Computed values

ordered Rb0.5Na0.5MgP (P4mm, tetragonal), barium substituting for rubidium (Ba_Rb), 1-in-8 replacement
functional: r2SCAN+D3(BJ)-ATM
substitution energy E_sub: -0.05 eV

ordered Sc0.375In0.375Ga0.25N (Pm, monoclinic), aluminum substituting for indium (Al_In) (site 3 of 3), 1-in-6 replacement
functional: GGA-PBEsol
substitution energy E_sub: -2.74 eV

Ti10Si7 (P-31m, trigonal), aluminum substituting for silicon (Al_Si) (12-fold site), 1-in-14 replacement
functional: GGA-PBEsol
substitution energy E_sub: 1.39 eV

In5Ga2P5As2 (Cm, monoclinic), tin substituting for gallium (Sn_Ga) (next to 4 P), 1-in-6 replacement
functional: r2SCAN+D3(BJ)
remark: doubtful
substitution energy E_sub: 1.10 eV

NaBa3Ru2O9 (P-3m1, trigonal), cesium substituting for barium (Cs_Ba) (site 1 of 2), 1-in-6 replacement
functional: HSE
substitution energy E_sub: 4.90 eV

CdZn2Se2Te (Cm, monoclinic), chlorine substituting for selenium (Cl_Se) (next to 4 Zn), 1-in-12 replacement
functional: r²SCAN
remark: doubtful
substitution energy E_sub: 1.29 eV

PtZn2Al (P6_3/mmc, hexagonal), tin substituting for aluminum (Sn_Al), 1-in-8 replacement
functional: AM05
remark: doubtful: it includes the strain energy of another functional's geometry
substitution energy E_sub: 1.05 eV

ordered Mg0.2Zn0.8S0.8Se0.2 (Imm2, orthorhombic), aluminum substituting for magnesium (Al_Mg), 1-in-5 replacement
functional: HSE
substitution energy E_sub: 2.50 eV

K4CdCl6 (R-3c), Zn substituting for Cd, 1 in 4
functional: HSE
remark: doubtful: it includes the strain energy of another functional's geometry
substitution energy E_sub: 0.05 eV

Mg2ScBiO6 (R3, rhombohedral), antimony substituting for bismuth (Sb_Bi), 1-in-4 replacement
functional: GGA-PBEsol
substitution energy E_sub: -2.27 eV

tetragonal yttrium disilicide, lutetium substituting for yttrium (Lu_Y), 1-in-10 replacement
functional: GGA-PBEsol
substitution energy E_sub: 0.41 eV

Sr3TaAl2O9 (P-3m1, trigonal), germanium substituting for aluminum (Ge_Al), 1-in-6 replacement
functional: r2SCAN+rVV10
substitution energy E_sub: 1.86 eV

Pt3Al (I4/mcm, tetragonal), palladium substituting for platinum (Pd_Pt) (site 1 of 2), 1-in-24 replacement
functional: r²SCAN
substitution energy E_sub: 0.12 eV

manganese mononitride (Fm-3m, cubic), bromine substituting for nitrogen (Br_N), 1-in-16 replacement
functional: mBEEF
remark: not the ground state; doubtful: it includes the strain energy of another functional's geometry
substitution energy E_sub: 4.94 eV

ScGaAlN3 (Cmc21), Y substituting for Sc, 1 in 4
functional: r²SCAN
substitution energy E_sub: 0.84 eV

AgCu19 (P-1), Li substituting for Cu (site 9 of 10), 1 in 38
functional: r²SCAN
substitution energy E_sub: -0.05 eV

ZrTiMoCu (F-43m, cubic), chromium substituting for titanium (Cr_Ti), 1-in-8 replacement
functional: MACE-MPA-0 (machine-learned potential)
substitution energy E_sub: 1.13 eV

PtPdTe3S, Au substituting for Pt in a sheet, 1 in 4
functional: SCAN+rVV10
substitution energy E_sub: 1.37 eV

Sc2ZnGa (P4/mmm, tetragonal), tin substituting for gallium (Sn_Ga), 1-in-8 replacement
functional: LDA
remark: doubtful: it includes the strain energy of another functional's geometry
substitution energy E_sub: 0.13 eV

RhPd3Te6 (R3, rhombohedral), indium substituting for palladium (In_Pd) (site 2 of 3), 1-in-12 replacement
functional: optB88-vdW
remark: doubtful: it includes the strain energy of another functional's geometry
substitution energy E_sub: 0.49 eV

kesterite copper zinc tin sulphide, bismuth substituting for copper (Bi_Cu) (site 1 of 2), 1-in-10 replacement
functional: r²SCAN
substitution energy E_sub: 3.27 eV

HfTiPd4Al2 (P-6m2), Ge substituting for Al, 1 in 8
functional: HSE
substitution energy E_sub: 0.37 eV

Ca3Sc3ZnS8 (R-3m, rhombohedral), phosphorus substituting for sulfur (P_S) (6-fold site), 1-in-16 replacement
functional: PET-OMAD-S (machine-learned potential)
substitution energy E_sub: 1.24 eV

Hf2MoZn2 (Cmmm, orthorhombic), titanium substituting for molybdenum (Ti_Mo), 1-in-7 replacement
functional: GGA-PBEsol
substitution energy E_sub: 0.01 eV